DFT results

Task: estimate the BLYP result for monoclinic Si5Ge7 in No. 8.
Answer: cell volume (24 atoms) 574.6 Å³

Q: What does r2SCAN meta-GGA give for monoclinic Mg5ZnO6 in No. 12?
A: The unit cell volume (Z = 2) is 223.7 Å³.

Q: What does r2SCAN meta-GGA give for tetragonal Li2PdAuCd4 in No. 123?
A: The volume of the unit cell is 140.6 Å³ and the number of formula units Z is 1.

Q: What does rVV10 give for tetragonal NbPdZn2 in No. 123 (remark: doubtful: it relaxed to a cell whose proportions differ from the given one's by over 8%)?
A: The unit cell volume is 62.64 Å³ and the number of formula units Z is 1.

Task: estimate the r2SCAN+D3(BJ) result for zinc-blende GaP in F-43m.
Answer: volume of the unit cell (8 atoms) 162.4 Å³

Task: estimate the DFT (PBE) result for tetragonal Ca2TiTaO6 in No. 123.
Answer: volume of the conventional unit cell 124.5 Å³ and number of formula units Z 1

Task: estimate the SevenNet-l3i5 (machine-learned potential) result for orthorhombic ordered Ti0.75Zr0.25O2 in No. 65.
Answer: volume of the unit cell 238.0 Å³, number of atoms in the cell 24 and volume per atom 9.918 Å³

Task: estimate the r2SCAN meta-GGA result for monoclinic TaNb2C3 in No. 12.
Answer: unit-cell volume (Z = 4) 269.0 Å³

Q: What does rev-vdW-DF2 give for WCr3O12 in Pm?
A: The volume of the unit cell is 192.1 Å³ and the number of formula units Z is 1.

Task: estimate the mBEEF result for tetragonal Ca2NiPtN in No. 123.
Answer: unit cell volume 88.95 Å³, number of atoms in the cell 5 and volume per atom 17.79 Å³

Task: estimate the MACE-MPA-0 (machine-learned potential) result for γ-TeO2.
Answer: unit cell volume 203.7 Å³ and number of atoms in the cell 12

Task: estimate the HSE06 hybrid DFT result for Tl2ReCl2Br4 in C2/m (remark: not the ground state).
Answer: unit cell volume (Z = 2) 565.3 Å³

Task: estimate the r2SCAN meta-GGA result for Li8Sr3Ca3Si4N12 in P2.
Answer: conventional cell volume 348.3 Å³ and number of formula units Z 1

Task: estimate the DFT-LDA result for rhombohedral PbSi7 in No. 146.
Answer: conventional cell volume (hexagonal axes) 464.2 Å³ and number of formula units Z 3

Task: estimate the r2SCAN meta-GGA result for monoclinic SrMo2O7 in No. 14.
Answer: cell volume (Z = 4) 828.0 Å³

Q: What does PET-OMat-S (machine-learned potential) give for cubic MgNbNi2 in No. 225?
A: The volume of the unit cell is 226.7 Å³ and the number of atoms in the cell is 16.

Q: What does r2SCAN meta-GGA give for Ti2Si in I4/mcm?
A: The unit-cell volume (Z = 4) is 185.0 Å³.

Task: estimate the SevenNet-0 (machine-learned potential) result for orthorhombic Hf2N2O in No. 36.
Answer: volume of the conventional unit cell 405.9 Å³, number of formula units Z 4 and volume per atom 20.30 Å³

Q: What does r2SCAN+D3(BJ) give for C12H12Br2Cl2AuN2 in P-1?
A: The unit cell volume (31 atoms) is 380.7 Å³.

Task: estimate the r2SCAN+rVV10 result for trigonal RbBeCl3 in No. 144.
Answer: unit cell volume (Z = 3) 369.9 Å³ and volume per atom 24.66 Å³

Q: What does DFT (PBEsol) give for cubic ordered Mo0.5W0.5Co2 in No. 216?
A: The unit-cell volume (24 atoms) is 278.2 Å³.

Q: What does r2SCAN meta-GGA give for VNbWP3 in R3?
A: The unit cell volume (hexagonal axes) is 262.8 Å³, the number of atoms in the cell is 18 and the volume per atom is 14.60 Å³.

Q: What does r2SCAN+SOC give for YHfP2 in R-3m?
A: The volume of the conventional unit cell (hexagonal axes, Z = 3) is 240.4 Å³.

Q: What does r2SCAN meta-GGA give for ZrVSn in I4/mmm?
A: The unit cell volume (12 atoms) is 242.8 Å³.

Q: What does GFN1-xTB (tight binding) give for AlAs?
A: The unit cell volume is 173.3 Å³, the number of atoms in the cell is 8 and the volume per atom is 21.66 Å³.

Task: estimate the DFT (PBEsol) result for ScAu2Ga7 in I4/mmm.
Answer: conventional cell volume (Z = 2) 358.8 Å³

Q: What does r2SCAN meta-GGA give for tetragonal La5Rh2In in No. 140?
A: The volume of the conventional unit cell (Z = 4) is 940.5 Å³ and the volume per atom is 29.39 Å³.

Task: estimate the SevenNet-0 (machine-learned potential) result for orthorhombic PbSO4 in No. 31.
Answer: unit cell volume 188.3 Å³, number of atoms in the cell 12 and volume per atom 15.69 Å³

Task: estimate the DFT (PBEsol) result for Ag2Pt3Cu3 in R-3m.
Answer: volume of the conventional unit cell (hexagonal axes, 24 atoms) 341.9 Å³ and volume per atom 14.25 Å³

Task: estimate the r2SCAN meta-GGA result for MgNb2O6 in Pbcn.
Answer: volume of the unit cell (36 atoms) 408.6 Å³

Q: What does PET-OMat-S (machine-learned potential) give for rhombohedral CdGaSbSe in No. 160?
A: The unit-cell volume (hexagonal axes, Z = 3) is 360.5 Å³.

Q: What does OFR2 give for trigonal BaSi2?
A: The unit cell volume is 74.81 Å³ and the number of formula units Z is 1.